Simulation summary

At the r2SCAN level, LaIrGa2Al4 (P4/mmm) shows an energy above the hull (EAH) of 0.0 meV per atom, a cohesive energy of the solid of 4.63 eV per atom, a total DOS at the Fermi energy of 0.29 per eV per atom, an unrenormalised electronic heat capacity coefficient of 5.44 mJ/(mol K²), a crystal density of 6.40 g cm⁻³ and a ΔE_f with SOC of -0.741 eV per atom.
According to r2SCAN, orthorhombic La2InGa2 (Cmmm) has an energy above the hull (EAH) of 23 meV per atom, a cohesive energy of the solid of 3.92 eV per atom, a total DOS at the Fermi energy of 0.52 per eV per atom, an unrenormalised electronic heat capacity coefficient of 6.15 mJ/(mol K²) and a crystal density of 6.66 g cm⁻³.
At the r²SCAN+rVV10 level, K2AcPaTe4 (P2/m) shows an energy above the hull (EAH) of 37 meV per atom, a cohesive energy of the solid of 4.25 eV per atom, a total DOS at the Fermi energy of 0.23 per eV per atom, an unrenormalised electronic heat capacity coefficient of 4.40 mJ/(mol K²), a crystal density of 5.65 g cm⁻³ and a ΔE_f with SOC of -1.411 eV per atom.
According to r2SCAN, tetragonal YZrIn2 (P4/mmm) has an energy above the hull (EAH) of 38 meV per atom, a cohesive energy of the solid of 4.14 eV per atom, a total DOS at the Fermi energy of 0.65 per eV per atom, an unrenormalised electronic heat capacity coefficient of 6.08 mJ/(mol K²) and a crystal density of 7.12 g cm⁻³.
According to r2SCAN, tetragonal VCo2Rh (P4/mmm) has an energy above the hull (EAH) of 43 meV per atom, a cohesive energy of the solid of 5.07 eV per atom, a total DOS at the Fermi energy of 0.58 per eV per atom, an unrenormalised electronic heat capacity coefficient of 5.48 mJ/(mol K²) and a crystal density of 9.36 g cm⁻³.
According to r2SCAN, orthorhombic Hf3Mn (Immm) has an energy above the hull (EAH) of 96 meV per atom, a cohesive energy of the solid of 5.56 eV per atom, a total DOS at the Fermi energy of 0.48 per eV per atom, an unrenormalised electronic heat capacity coefficient of 4.56 mJ/(mol K²), a crystal density of 12.91 g cm⁻³ and a ΔE_f with SOC of 0.017 eV per atom.
According to r2SCAN, tetragonal ordered Ni3Ga0.5Al0.5 (P4/mmm) has an energy above the hull (EAH) of 0.0 meV per atom, a cohesive energy of the solid of 4.65 eV per atom, a total DOS at the Fermi energy of 0.51 per eV per atom, an unrenormalised electronic heat capacity coefficient of 4.84 mJ/(mol K²) and a crystal density of 8.45 g cm⁻³.
At the r2SCAN level, Dy3Al2 (P42/mnm) shows an energy above the hull (EAH) of 15 meV per atom, a total DOS at the Fermi energy of 0.69 per eV per atom, an unrenormalised electronic heat capacity coefficient of 8.10 mJ/(mol K²), a crystal density of 7.02 g cm⁻³ and a M_tot (excl. 4f) of 0.00 μB per formula unit. When Dy3Al2 (phase not stated) is measured, the density is 7.135 g/cm³ (X-ray density).